First-principles data

Formula & Symmetry & Functional & Result \\
\hline
LuCuGe & P6_3mc, hexagonal & PET-MAD-S 1.6 (machine-learned potential) & conventional cell volume 105.6 Å³; number of formula units Z 2; volume per atom 17.61 Å³ \\
Hf2O & Pnnm, orthorhombic & r2SCAN & unit cell volume (6 atoms) 91.44 Å³; volume per atom 15.24 Å³ \\
Sr3PbO4 & Amm2 & rVV10 & unit cell volume (Z = 2) 283.8 Å³ \\
Ag3PSe4 & Pmn2_1, orthorhombic & PBEsol & volume of the unit cell 372.7 Å³; number of atoms in the cell 16; volume per atom 23.30 Å³ \\
rutile SnO2 & P42/mnm & AM05 & unit cell volume (Z = 2) 72.97 Å³ \\
BiSb3O9 & P2_1/m, monoclinic & HSE06 & unit-cell volume 329.2 Å³; number of atoms in the cell 26; volume per atom 12.66 Å³ \\
Ca2ZnAs2 & Ibam, orthorhombic & r2SCAN & volume of the unit cell (20 atoms) 473.4 Å³; volume per atom 23.67 Å³ \\
Tl3Cl2Br & P-6m2, hexagonal & PBEsol & cell volume 194.7 Å³; number of formula units Z 1; volume per atom 32.45 Å³ \\
K4CdSb2 & R-3m, rhombohedral & LDA & conventional cell volume (hexagonal axes, 21 atoms) 866.6 Å³; volume per atom 41.27 Å³ \\
AuZn2 & I4/mmm, tetragonal & r2SCAN & cell volume V 91.62 Å³; number of atoms in the cell 6 \\
FeCoNi2B2 & Fmm2 & r2SCAN & cell volume (Z = 4) 210.2 Å³ \\
GeH2Br2 & P1, triclinic & r2SCAN+D4 & conventional cell volume 245.7 Å³; number of atoms in the cell 10; volume per atom 24.57 Å³ \\